compound	space group	case	method	remark	result	experimental value
SrAgF6	P-1	-	r²SCAN	-	DOS effective mass md* of the conduction band 9.3 m0; Nc at 300 K 7.1e+20 per cm³; separation between the lowest conduction band and the next one of the same spin 0.25 eV; valence-band hole effective mass 5.6 m0; hole DOS mass mdh 7.8 m0; VB effective density of states at 300 K 5.5e+20 per cm³	-
monoclinic CrLi2P2O7	P21, no. 4	-	r²SCAN+U shifted to the HSE06 gap	-	refractive index at 589 nm nearly normal to the ab plane 1.56; refractive index for 589 nm light polarised parallel to the b-axis 1.57; refractive index at 589 nm for light polarized at 4° to a 1.58	-
cubic Sc6YS8	Fm-3m, no. 225	-	r²SCAN	-	wavelength of the dip in reflectivity 520 nm; reflectance at the dip 2 %	-
PbZn2HgS4	I-42m	-	r²SCAN	doubtful: the cell and its end members may not have kept one structure	E_mix (ref. PbHg3S4 and PbZn3S4, both I-42m) 7.281 meV atom⁻¹	-
orthorhombic CdSr2P2	Cmc21, no. 36	-	r²SCAN+rVV10	-	zz component of the Cd electric-field-gradient tensor in its principal axis system 5.70 ×10²¹ V/m²; asymmetry parameter of the electric field gradient at Cd 0.91	-
zinc-blende InP	F-43m	+2% biaxial strain in the (110) plane, other dimensions held	r²SCAN0	-	computed band gap Eg 2.11 eV	unstrained InP (F-43m): band gap = 1.35 eV (300 K)
monoclinic Pd2Cl5F3	Cm, no. 8	-	r²SCAN	-	electron band mass 0.69 m0	-
In2BiTe	R-3m	-	r²SCAN+rVV10	-	G 20 GPa; Young's modulus 54 GPa	-
L12 Co3Ta	-	As_Ta, 1 in 8	MACE-MPA-0 (machine-learned potential)	-	ΔE_sub 1.42 eV	-
Ti5Pt6Zn	Immm	-	r²SCAN	-	total magnetic moment per atom 0.00 μB per atom	-
Mg2GaSbN4	Pmn21	Zn on Ga's site, in equilibrium with the phases into which the crystal would decompose	r²SCAN with HSE06 band edges	-	formation energy ΔEf with the Fermi level at the center of the bandgap 1.31 eV	-
PtGe2(010) (Pnnm)/Si2N2O(100) (Cmc21) junction	-	-	r²SCAN+rVV10	-	minimum interfacial distance 1.84 Å	-
cubic Ni6La12Ca	Im-3, no. 204	-	r²SCAN	-	free-carrier plasma frequency 2.11 eV; rms electron group velocity at EF 1.92 ×10⁵ m/s; product of electrical resistivity ρ and carrier mean free path λ 23.5 ×10⁻¹⁶ Ω m²; spin polarization of the current -10 %	-
21R-silicon carbide	R3m, no. 160	Ni_Si, site 3a at 0 0 0.24, in the growth that favours it most	r²SCAN with HSE06 band edges	-	E_f(q = +2, EF = E_VBM) 2.97 eV; E_f(q = +1, EF = E_VBM) 3.26 eV; E_f(q = 0, EF = E_VBM) 4.05 eV; E_f(q = -1, EF = E_VBM) 5.52 eV; E_f(q = -2, EF = E_VBM) 8.16 eV; E_f(q = -3, EF = E_VBM) 11.64 eV	-
YLu0.75Sc0.25O3/CaTi0.25Sn0.75O3 interface, (001) orientation, at the in-plane lattice constant of NdScO3	-	-	a dielectric-dependent hybrid + SOC	-	barrier height for holes going from YLu0.75Sc0.25O3 to CaTi0.25Sn0.75O3 0.930 eV; computed band gap Eg of YLu0.75Sc0.25O3 6.438 eV; computed band gap Eg of CaTi0.25Sn0.75O3 5.192 eV	-
coesite (silicon dioxide)	-	-	r²SCAN	-	total (electronic + ionic) dielectric constant 5.1	SiO2 (amorphous, fused silica): static permittivity = 3.78
orthorhombic ZrMg2S4	Cmcm, no. 63	-	r²SCAN	-	Pugh's ratio B/G 1.83; longitudinal speed of sound 6.41 km s⁻¹; transverse sound velocity 3.61 km s⁻¹; average sound velocity 4.01 km s⁻¹; Debye temperature TD 449 K; lower limit of lattice thermal conductivity 1.1 W/m-K	-
tetragonal Pt3YP	I4mm, no. 107	-	r²SCAN	-	mean Y Bader volume 14.2 Å³; mean Pt Bader volume 19.8 Å³; mean P Bader volume 12.9 Å³	-
monoclinic PaRb3Ge2Te6	C2/m, no. 12	-	r²SCAN+rVV10	-	energy above the hull (EAH) 37 meV atom⁻¹; cohesive energy Ec 3.53 eV/atom; density 5.42 g/cm³; formation energy E_f calculated with spin–orbit coupling (SOC) -0.828 eV/atom	-
AgIn2Ga	Amm2	-	r²SCAN	-	mean Ag Bader volume 21.6 Å³; mean In Bader volume 23.3 Å³; mean Ga Bader volume 19.8 Å³	-
CuSc2B4O10	P21/c	at 600 K	r²SCAN	-	frequency ω at which the normalized cumulative κL reaches 50% 96 cm⁻¹; frequency ω at which the normalized cumulative κL reaches 90% 711 cm⁻¹	-
AlB2-type TaB2	P6/mmm	(10-11) surface	LDA	-	surface energy σ 2.02 J m-2	-
sodalite (Al3Na4Si3O12Cl)	-	-	r²SCAN	-	powder SHG coefficient 0.25 pm/V; maximum second-order NLO coefficient d for co-polarized fundamental and SH waves 0.35 pm/V; refractive index 1.485; Miller coefficient 0.144 pm/V	refractive index = 1.485 (sodalite, at 589 nm)
rhombohedral AlZn3Pd3	R-3m, no. 166	-	r²SCAN	-	Re(ε) at 633 nm -15; ε″(633 nm) 8.1	-
orthorhombic MoVZr	Imma, no. 74	-	r²SCAN	-	elastic stiffness C44 50.2 GPa; elastic stiffness C55 39.2 GPa; elastic stiffness C66 40.0 GPa	-
HfZrNi4In2	P-6m2	-	r²SCAN	-	free-carrier plasma frequency 4.37 eV; rms electron group velocity at EF 4.38 ×10⁵ m/s; product of electrical resistivity ρ and carrier mean free path λ 11.7 ×10⁻¹⁶ Ω m²; ħω_p,min 3.90 eV; maximum plasma frequency 4.58 eV; ρ × λ (best axis) 10.8 ×10⁻¹⁶ Ω m²	-
Zr2HgSn	P4/mmm	-	TM	-	atomic volume 21.2 Å^3/atom	-
half-Heusler lithium zinc arsenide	-	-	phonons at Γ and the response to a field (r²SCAN+rVV10)	-	static dielectric constant εs (AMSET input) 15.5; effective polar optical phonon energy 33 meV	-
triclinic Ga2BaSiS6	P1, no. 1	-	r²SCAN	signs depend on the cell's orientation	Pockels coefficient r12 -1.91 pm/V; Pockels coefficient r61 -1.70 pm/V; Pockels coefficient r22 -1.70 pm/V; Pockels coefficient r51 0.95 pm/V; Pockels coefficient r13 0.72 pm/V; Pockels coefficient r31 0.70 pm/V	-
orthorhombic Ba2GeS3F2	Pnma, no. 62	at 600 K	r²SCAN	-	heat-carrier mean free path (median) 22 nm; median heat-carrier speed 2.2 km s⁻¹; τ_median of heat-conducting phonons 7.3 ps	-
Ni3Ga5Ge	P3m1	spin-orbit: if heavy	linear response in r²SCAN	-	λ 0.41	-
PbNiIO6	P312	-	r²SCAN	-	energy above the hull (EAH) 0.0 meV atom⁻¹; cohesive energy Ec 3.65 eV/atom; density 6.64 g/cm³; formation energy E_f calculated with spin–orbit coupling (SOC) -0.737 eV/atom	-